With DFT (PBEsol), we obtain for InCuMg<sub>2</sub>S<sub>4</sub> [I-42m, #121] a volume of 22 Å³/atom.
With OFR2, we obtain for Ru<sub>3</sub>IrSr<sub>8</sub> [Pm-3m, #221] a volume of 31 Å³/atom.
Calculations on Sr2SiO3Cl2 [I4/m] with DFT (r2SCAN) yield a volume of 19 Å³/atom.
Calculations on PbSnAlKO<sub>6</sub> [R3, #146] with DFT (PBEsol) yield a volume of 13 Å³/atom.